Calculated properties

MgInCrO4 (P4122), at 600 K by r2SCAN+U → κ_L along a in a single 100 nm grain 6.3 W/(m·K), lattice thermal conductivity κ_L of an individual 100 nm crystallite along the b axis 6.3 W/(m·K), lattice thermal conductivity along the c axis within a single 100 nm grain 7.0 W/(m·K)
triclinic Co3Cr4(PO4)6 (P-1), at 300 kelvin by r2SCAN+U → κ_L along a in a single 100 nm grain 4.5 W/(m·K), lattice thermal conductivity κ_L of an individual 100 nm crystallite along the b axis 3.7 W/(m·K), lattice thermal conductivity along the c axis within a single 100 nm grain 3.8 W/(m·K)
arsenopyrite-type RuSbTe, at 600 kelvin by r2SCAN meta-GGA → κ_L along a in a single 100 nm grain 5.5 W/(m·K), lattice thermal conductivity κ_L of an individual 100 nm crystallite along the b axis 5.8 W/(m·K), lattice thermal conductivity along the c axis within a single 100 nm grain 5.7 W/(m·K)
MgZn2Se3 (Cc), at 300 K by r2SCAN meta-GGA → κ_L along a in a single 100 nm grain 5.3 W/(m·K), lattice thermal conductivity κ_L of an individual 100 nm crystallite along the b axis 4.7 W/(m·K), lattice thermal conductivity along the c axis within a single 100 nm grain 5.5 W/(m·K)
rhombohedral LaOF (R-3m), at 300 K by r2SCAN meta-GGA → κ_L along a in a single 100 nm grain 5.7 W/(m·K), lattice thermal conductivity κ_L of an individual 100 nm crystallite along the b axis 5.7 W/(m·K), lattice thermal conductivity along the c axis within a single 100 nm grain 3.4 W/(m·K)
UVSe3 (Pnma), at 300 K by r2SCAN meta-GGA → κ_L along a in a single 100 nm grain 1.8 W/(m·K), lattice thermal conductivity κ_L of an individual 100 nm crystallite along the b axis 1.5 W/(m·K), lattice thermal conductivity along the c axis within a single 100 nm grain 1.1 W/(m·K)
tetragonal BaEu2PdO5 (P4/mbm), at 300 kelvin by r2SCAN meta-GGA → κ_L along a in a single 100 nm grain 1.8 W/(m·K), lattice thermal conductivity κ_L of an individual 100 nm crystallite along the b axis 1.8 W/(m·K), lattice thermal conductivity along the c axis within a single 100 nm grain 2.1 W/(m·K)
tetragonal Na2YbGeO4 (I-42m), at 300 kelvin by r2SCAN meta-GGA → κ_L along a in a single 100 nm grain 4.8 W/(m·K), lattice thermal conductivity κ_L of an individual 100 nm crystallite along the b axis 4.8 W/(m·K), lattice thermal conductivity along the c axis within a single 100 nm grain 2.6 W/(m·K)
triclinic CuPtF6 (P-1), at 600 kelvin by r2SCAN meta-GGA → κ_L along a in a single 100 nm grain 1.6 W/(m·K), lattice thermal conductivity κ_L of an individual 100 nm crystallite along the b axis 1.6 W/(m·K), lattice thermal conductivity along the c axis within a single 100 nm grain 1.7 W/(m·K)
rhombohedral NiPtO3 (R-3), at 600 kelvin by r2SCAN+U → κ_L along a in a single 100 nm grain 8.2 W/(m·K), lattice thermal conductivity κ_L of an individual 100 nm crystallite along the b axis 8.2 W/(m·K), lattice thermal conductivity along the c axis within a single 100 nm grain 5.2 W/(m·K)
Sm3BeCrS7 (P63), at 600 K by r2SCAN meta-GGA → κ_L along a in a single 100 nm grain 0.82 W/(m·K), lattice thermal conductivity κ_L of an individual 100 nm crystallite along the b axis 0.82 W/(m·K), lattice thermal conductivity along the c axis within a single 100 nm grain 1.6 W/(m·K)
orthorhombic SrV2O(PO4)2 (Pnma), at 300 kelvin by r2SCAN+U → κ_L along a in a single 100 nm grain 1.5 W/(m·K), lattice thermal conductivity κ_L of an individual 100 nm crystallite along the b axis 1.7 W/(m·K), lattice thermal conductivity along the c axis within a single 100 nm grain 1.2 W/(m·K)
C2H3K2O5P (P21/c), at 300 K by r2SCAN+rVV10 → κ_L along a in a single 100 nm grain 1.1 W/(m·K)
rhombohedral CaMn2SnO6 (R3), at 300 kelvin by r2SCAN+U → κ_L along a in a single 100 nm grain 5.0 W/(m·K), lattice thermal conductivity κ_L of an individual 100 nm crystallite along the b axis 5.0 W/(m·K), lattice thermal conductivity along the c axis within a single 100 nm grain 3.8 W/(m·K)
orthorhombic CaFe3O5 (Cmcm), at 300 kelvin by r2SCAN+U → κ_L along a in a single 100 nm grain 6.0 W/(m·K), lattice thermal conductivity κ_L of an individual 100 nm crystallite along the b axis 3.8 W/(m·K), lattice thermal conductivity along the c axis within a single 100 nm grain 3.4 W/(m·K)
monoclinic Ag2PdPt3S8 (P2/m), at 300 kelvin by r2SCAN meta-GGA → κ_L along a in a single 100 nm grain 2.3 W/(m·K), lattice thermal conductivity κ_L of an individual 100 nm crystallite along the b axis 2.9 W/(m·K), lattice thermal conductivity along the c axis within a single 100 nm grain 2.6 W/(m·K)
rhombohedral La6TeO12 (R-3), at 600 kelvin by r2SCAN meta-GGA → κ_L along a in a single 100 nm grain 1.9 W/(m·K), lattice thermal conductivity κ_L of an individual 100 nm crystallite along the b axis 1.9 W/(m·K), lattice thermal conductivity along the c axis within a single 100 nm grain 2.1 W/(m·K)
SrSc2S4 (Pnma), at 300 K by r2SCAN meta-GGA → κ_L along a in a single 100 nm grain 1.9 W/(m·K), lattice thermal conductivity κ_L of an individual 100 nm crystallite along the b axis 4.6 W/(m·K), lattice thermal conductivity along the c axis within a single 100 nm grain 1.9 W/(m·K)
Dy2Cu(SO4)2(TeO3)2 (P-1), at 300 K by r2SCAN meta-GGA → κ_L along a in a single 100 nm grain 2.2 W/(m·K), lattice thermal conductivity κ_L of an individual 100 nm crystallite along the b axis 1.4 W/(m·K), lattice thermal conductivity along the c axis within a single 100 nm grain 1.6 W/(m·K)
orthorhombic TbCuB5O10 (Ibam), at 600 kelvin by r2SCAN meta-GGA → κ_L along a in a single 100 nm grain 1.3 W/(m·K), lattice thermal conductivity κ_L of an individual 100 nm crystallite along the b axis 2.6 W/(m·K), lattice thermal conductivity along the c axis within a single 100 nm grain 4.9 W/(m·K)
Mn2Si(P2O7)2 (C2/c), at 300 K by r2SCAN+U → κ_L along a in a single 100 nm grain 1.9 W/(m·K), lattice thermal conductivity κ_L of an individual 100 nm crystallite along the b axis 1.8 W/(m·K), lattice thermal conductivity along the c axis within a single 100 nm grain 2.1 W/(m·K)
triclinic MnAlO3 (P-1), at 300 kelvin by r2SCAN+U → κ_L along a in a single 100 nm grain 12 W/(m·K), lattice thermal conductivity κ_L of an individual 100 nm crystallite along the b axis 11 W/(m·K), lattice thermal conductivity along the c axis within a single 100 nm grain 12 W/(m·K)
tetragonal FeIn2S4 (I-42m), at 300 kelvin by r2SCAN+rVV10 → κ_L along a in a single 100 nm grain 4.2 W/(m·K), lattice thermal conductivity κ_L of an individual 100 nm crystallite along the b axis 4.2 W/(m·K), lattice thermal conductivity along the c axis within a single 100 nm grain 3.8 W/(m·K)
tetragonal BaAl4Sb2O12 (I4/m), at 600 kelvin by r2SCAN meta-GGA → κ_L along a in a single 100 nm grain 2.9 W/(m·K), lattice thermal conductivity κ_L of an individual 100 nm crystallite along the b axis 2.9 W/(m·K), lattice thermal conductivity along the c axis within a single 100 nm grain 4.0 W/(m·K)
MnCrVSe4 (Cm), at 600 K by r2SCAN meta-GGA (remark: metallic, and in good metals electrons carry most of the heat; the lattice part leaves out scattering by electrons, so may be too high) → κ_L along a in a single 100 nm grain 1.3 W/(m·K), lattice thermal conductivity κ_L of an individual 100 nm crystallite along the b axis 1.7 W/(m·K), lattice thermal conductivity along the c axis within a single 100 nm grain 1.1 W/(m·K)
tetragonal Th2N2Te (I4/mmm), at 600 kelvin by r2SCAN meta-GGA → κ_L along a in a single 100 nm grain 5.7 W/(m·K), lattice thermal conductivity κ_L of an individual 100 nm crystallite along the b axis 5.7 W/(m·K), lattice thermal conductivity along the c axis within a single 100 nm grain 1.1 W/(m·K)
orthorhombic BaGd2ZnO5 (Pnma), at 600 kelvin by r2SCAN meta-GGA → κ_L along a in a single 100 nm grain 1.4 W/(m·K), lattice thermal conductivity κ_L of an individual 100 nm crystallite along the b axis 1.9 W/(m·K), lattice thermal conductivity along the c axis within a single 100 nm grain 1.4 W/(m·K)
rhombohedral NaSr3NbO6 (R-3c), at 300 kelvin by r2SCAN meta-GGA → κ_L along a in a single 100 nm grain 2.8 W/(m·K), lattice thermal conductivity κ_L of an individual 100 nm crystallite along the b axis 2.8 W/(m·K), lattice thermal conductivity along the c axis within a single 100 nm grain 3.0 W/(m·K)
monoclinic In2Ti2O7 (C2/m), at 600 kelvin by r2SCAN meta-GGA → κ_L along a in a single 100 nm grain 2.9 W/(m·K), lattice thermal conductivity κ_L of an individual 100 nm crystallite along the b axis 2.3 W/(m·K), lattice thermal conductivity along the c axis within a single 100 nm grain 2.5 W/(m·K)
orthorhombic Sc2Se3 (Immm), at 300 kelvin by r2SCAN meta-GGA → κ_L along a in a single 100 nm grain 5.6 W/(m·K), lattice thermal conductivity κ_L of an individual 100 nm crystallite along the b axis 5.4 W/(m·K), lattice thermal conductivity along the c axis within a single 100 nm grain 2.3 W/(m·K)
orthorhombic Mg2TaN3 (Cmc21), at 600 kelvin by r2SCAN meta-GGA → κ_L along a in a single 100 nm grain 7.0 W/(m·K), lattice thermal conductivity κ_L of an individual 100 nm crystallite along the b axis 7.2 W/(m·K), lattice thermal conductivity along the c axis within a single 100 nm grain 11 W/(m·K)
monoclinic Mg2MnSc2S6 (C2/m), at 600 kelvin by r2SCAN meta-GGA → κ_L along a in a single 100 nm grain 1.6 W/(m·K), lattice thermal conductivity κ_L of an individual 100 nm crystallite along the b axis 1.2 W/(m·K), lattice thermal conductivity along the c axis within a single 100 nm grain 1.3 W/(m·K)